Computed values

compound & space group & theory & nearest-neighbour bond length d(Lu–S) [Å] & nearest-neighbour bond length d(La–S) [Å] \\
\hline
LaLu3S6 & P21/m & r2SCAN & 2.60 & 2.93 \\